According to r²SCAN, hexagonal In2NiSc6 (P-62m) has a free-carrier plasma frequency of 2.96 eV, a √⟨v_F²⟩ of 3.25 ×10⁵ m/s, a bulk resistivity × electron mean free path of 21.3 ×10⁻¹⁶ Ω m², a lowest plasma frequency ωp of 1.53 eV, a max. plasma freq. of 4.64 eV and a resistivity scaling figure of merit ρλ for the best axis of 9.40 ×10⁻¹⁶ Ω m². At the r²SCAN level, Mg8ZnIn2 (Immm) shows a free-carrier plasma frequency of 5.35 eV, a √⟨v_F²⟩ of 8.57 ×10⁵ m/s, a bulk resistivity × electron mean free path of 15.8 ×10⁻¹⁶ Ω m², a lowest plasma frequency ωp of 5.18 eV, a max. plasma freq. of 5.51 eV and a resistivity scaling figure of merit ρλ for the best axis of 15.5 ×10⁻¹⁶ Ω m². At the r²SCAN level, orthorhombic Au5Ag (Cmmm) shows a free-carrier plasma frequency of 8.24 eV, a √⟨v_F²⟩ of 13.0 ×10⁵ m/s, a bulk resistivity × electron mean free path of 9.72 ×10⁻¹⁶ Ω m², a lowest plasma frequency ωp of 8.14 eV, a max. plasma freq. of 8.32 eV and a resistivity scaling figure of merit ρλ for the best axis of 9.48 ×10⁻¹⁶ Ω m². According to r²SCAN, tetragonal In2PtPd (P4/mmm) has a free-carrier plasma frequency of 7.54 eV, a √⟨v_F²⟩ of 11.1 ×10⁵ m/s, a bulk resistivity × electron mean free path of 9.79 ×10⁻¹⁶ Ω m², a lowest plasma frequency ωp of 7.35 eV, a max. plasma freq. of 7.63 eV and a resistivity scaling figure of merit ρλ for the best axis of 9.38 ×10⁻¹⁶ Ω m². According to r²SCAN, orthorhombic MnPd2Si (Cmcm) has a free-carrier plasma frequency of 4.65 eV, a √⟨v_F²⟩ of 6.83 ×10⁵ m/s, a bulk resistivity × electron mean free path of 16.9 ×10⁻¹⁶ Ω m², a lowest plasma frequency ωp of 3.85 eV, a max. plasma freq. of 5.64 eV and a resistivity scaling figure of merit ρλ for the best axis of 11.4 ×10⁻¹⁶ Ω m². According to r²SCAN+rVV10, Sc3Se4 (R-3m) has a free-carrier plasma frequency of 2.45 eV, a √⟨v_F²⟩ of 4.29 ×10⁵ m/s, a bulk resistivity × electron mean free path of 35.6 ×10⁻¹⁶ Ω m², a lowest plasma frequency ωp of 0.71 eV, a max. plasma freq. of 2.96 eV and a resistivity scaling figure of merit ρλ for the best axis of 24.4 ×10⁻¹⁶ Ω m². According to r²SCAN, tetragonal Ru4Sc5Ge (P4/mmm) has a free-carrier plasma frequency of 5.54 eV, a √⟨v_F²⟩ of 6.29 ×10⁵ m/s, a bulk resistivity × electron mean free path of 10.7 ×10⁻¹⁶ Ω m², a lowest plasma frequency ωp of 3.42 eV, a max. plasma freq. of 6.34 eV and a resistivity scaling figure of merit ρλ for the best axis of 8.21 ×10⁻¹⁶ Ω m². According to r²SCAN, hexagonal Zn4AuTi (P6/mmm) has a free-carrier plasma frequency of 3.71 eV, a √⟨v_F²⟩ of 4.37 ×10⁵ m/s, a bulk resistivity × electron mean free path of 17.1 ×10⁻¹⁶ Ω m², a lowest plasma frequency ωp of 3.33 eV, a max. plasma freq. of 4.36 eV and a resistivity scaling figure of merit ρλ for the best axis of 13.1 ×10⁻¹⁶ Ω m². At the r²SCAN level, La2Pt3Zn4In (P-4m2) shows a free-carrier plasma frequency of 4.44 eV, a √⟨v_F²⟩ of 5.17 ×10⁵ m/s, a bulk resistivity × electron mean free path of 13.7 ×10⁻¹⁶ Ω m², a lowest plasma frequency ωp of 2.83 eV, a max. plasma freq. of 5.06 eV and a resistivity scaling figure of merit ρλ for the best axis of 10.7 ×10⁻¹⁶ Ω m². According to r²SCAN, Sr2In3Al (Cm) has a free-carrier plasma frequency of 2.71 eV, a √⟨v_F²⟩ of 5.66 ×10⁵ m/s, a bulk resistivity × electron mean free path of 40.9 ×10⁻¹⁶ Ω m², a lowest plasma frequency ωp of 2.16 eV, a max. plasma freq. of 3.24 eV and a resistivity scaling figure of merit ρλ for the best axis of 30.4 ×10⁻¹⁶ Ω m². According to r²SCAN, tetragonal Ga3AuBa (I4mm) has a free-carrier plasma frequency of 5.35 eV, a √⟨v_F²⟩ of 7.80 ×10⁵ m/s, a bulk resistivity × electron mean free path of 14.0 ×10⁻¹⁶ Ω m², a lowest plasma frequency ωp of 4.35 eV, a max. plasma freq. of 5.79 eV and a resistivity scaling figure of merit ρλ for the best axis of 11.7 ×10⁻¹⁶ Ω m². According to r²SCAN, Au8Sn2Si (C2/m) has a free-carrier plasma frequency of 5.95 eV, a √⟨v_F²⟩ of 9.05 ×10⁵ m/s, a bulk resistivity × electron mean free path of 13.2 ×10⁻¹⁶ Ω m², a lowest plasma frequency ωp of 5.24 eV, a max. plasma freq. of 6.53 eV and a resistivity scaling figure of merit ρλ for the best axis of 11.7 ×10⁻¹⁶ Ω m². According to r²SCAN, cubic AuHf3C (Pm-3m) has a free-carrier plasma frequency of 3.29 eV, a √⟨v_F²⟩ of 4.61 ×10⁵ m/s and a bulk resistivity × electron mean free path of 22.6 ×10⁻¹⁶ Ω m². According to r²SCAN, orthorhombic CuSrGe (Imm2) has a free-carrier plasma frequency of 3.03 eV, a √⟨v_F²⟩ of 4.96 ×10⁵ m/s, a bulk resistivity × electron mean free path of 30.1 ×10⁻¹⁶ Ω m², a lowest plasma frequency ωp of 2.61 eV, a max. plasma freq. of 3.55 eV and a resistivity scaling figure of merit ρλ for the best axis of 18.4 ×10⁻¹⁶ Ω m². At the r²SCAN level, La2RhAu (R-3m) shows a free-carrier plasma frequency of 3.67 eV, a √⟨v_F²⟩ of 5.43 ×10⁵ m/s, a bulk resistivity × electron mean free path of 21.2 ×10⁻¹⁶ Ω m², a lowest plasma frequency ωp of 3.37 eV, a max. plasma freq. of 4.20 eV and a resistivity scaling figure of merit ρλ for the best axis of 16.3 ×10⁻¹⁶ Ω m². At the r²SCAN level, PdAu2In2 (R-3m) shows a free-carrier plasma frequency of 8.06 eV, a √⟨v_F²⟩ of 13.4 ×10⁵ m/s, a bulk resistivity × electron mean free path of 10.3 ×10⁻¹⁶ Ω m², a lowest plasma frequency ωp of 7.14 eV, a max. plasma freq. of 8.48 eV and a resistivity scaling figure of merit ρλ for the best axis of 9.35 ×10⁻¹⁶ Ω m².